Crystal	Space group	System	Method	Median ħω of optical transitions [eV]
Ag2CdSnTeS2Se	Cm, No. 8	-	mBJ	5.172
SiSe2	Ibam, No. 72	at 6 GPa	LDA	5.353
ordered SrMg0.5Zn0.5PF	P2_1/m, No. 11	2 + 2 superlattice	PBEsol	4.491
Pb3CdSe4	Amm2, No. 38	at 4 GPa	TASK	3.885